Calculated properties

r²SCAN+rVV10 predicts that Ca4Au3Zn (Pmm2) has a conventional cell volume (8 atoms) of 199.9 Å³ and a volume per atom of 24.99 Å³.
r²SCAN predicts that CaHo8Cu8Pb7 (Fmm2) has a conventional cell volume of 2171 Å³, a number of formula units Z of 4 and a volume per atom of 22.61 Å³.
r²SCAN gives Cr2Te3 (Ia-3) a conventional cell volume of 2112 Å³, a number of atoms in the cell of 80 and a volume per atom of 26.40 Å³.
LDA gives MoPd (Pmma) a conventional cell volume (4 atoms) of 57.40 Å³.